{"formula": "Sr-Mg-Zn compound Sr2MgZn7", "sg": "P-4m2, No. 115", "xc": "r2SCAN", "first-neighbor distance r(Zn–Zn) [angstrom]": 2.56, "first-neighbor distance r(Mg–Zn) [angstrom]": 2.71, "first-neighbor distance r(Sr–Zn) [angstrom]": 3.32}
{"formula": "C20H24N2", "sg": "P-1, No. 2", "xc": "r2SCAN+rVV10", "first-neighbor distance r(C–H) [angstrom]": 1.08, "first-neighbor distance r(C–N) [angstrom]": 1.28, "first-neighbor distance r(C–C) [angstrom]": 1.39}
{"formula": "Sr-Au-In compound SrAu10In", "sg": "Pmmm, No. 47", "xc": "r2SCAN", "first-neighbor distance r(Au–Au) [angstrom]": 2.74, "first-neighbor distance r(Au–In) [angstrom]": 2.96, "first-neighbor distance r(Sr–Au) [angstrom]": 3.27}
{"formula": "SbSc5Te4", "sg": "I4/m, No. 87", "xc": "r2SCAN+rVV10", "first-neighbor distance r(Sc–Sb) [angstrom]": 2.85, "first-neighbor distance r(Sc–Te) [angstrom]": 2.93}
{"formula": "strontium copper fluoride (SrCu2F8)", "sg": "C2/m, No. 12", "xc": "r2SCAN+rVV10", "first-neighbor distance r(Cu–F) [angstrom]": 1.75, "first-neighbor distance r(Sr–F) [angstrom]": 2.41}
{"formula": "sodium lithium plutonium bromide (NaLiPu2Br8)", "sg": "P2/m, No. 10", "xc": "r2SCAN+rVV10", "first-neighbor distance r(Li–Br) [angstrom]": 2.74, "first-neighbor distance r(Pu–Br) [angstrom]": 2.82, "first-neighbor distance r(Na–Br) [angstrom]": 2.92}
{"formula": "lanthanum cobalt germanide (La11Co4Ge6)", "sg": "C2/m, No. 12", "xc": "r2SCAN", "first-neighbor distance r(Co–Co) [angstrom]": 2.29, "first-neighbor distance r(Co–Ge) [angstrom]": 2.66, "first-neighbor distance r(La–Co) [angstrom]": 2.80, "first-neighbor distance r(La–Ge) [angstrom]": 3.12}
{"formula": "calcium palladium gallium silicide (CaPdGa2Si)", "sg": "Cmcm, No. 63", "xc": "r2SCAN", "first-neighbor distance r(Pd–Si) [angstrom]": 2.38, "first-neighbor distance r(Pd–Ga) [angstrom]": 2.54, "first-neighbor distance r(Ca–Si) [angstrom]": 3.07}
{"formula": "Ta-Ni-Zn compound Ta2Ni4Zn3", "sg": "P-3m1, No. 164", "xc": "r2SCAN", "first-neighbor distance r(Ni–Ni) [angstrom]": 2.44, "first-neighbor distance r(Ni–Zn) [angstrom]": 2.49, "first-neighbor distance r(Ta–Ni) [angstrom]": 2.51}
{"formula": "cesium lead magnesium iodide (Cs2PbMgI6)", "sg": "Fm-3m, No. 225", "xc": "r2SCAN+rVV10", "first-neighbor distance r(Mg–I) [angstrom]": 2.89, "first-neighbor distance r(Pb–I) [angstrom]": 3.14, "first-neighbor distance r(Cs–I) [angstrom]": 4.27}
{"formula": "Cs2RbCuF6", "sg": "Fm-3m", "xc": "r2SCAN", "first-neighbor distance r(Cu–F) [angstrom]": 1.90, "first-neighbor distance r(Rb–F) [angstrom]": 2.66, "first-neighbor distance r(Cs–F) [angstrom]": 3.25}
{"formula": "B2CuO6Pb2", "sg": "P21/c, No. 14", "xc": "r2SCAN+U", "first-neighbor distance r(B–O) [angstrom]": 1.37, "first-neighbor distance r(Cu–O) [angstrom]": 1.93, "first-neighbor distance r(Pb–O) [angstrom]": 2.42}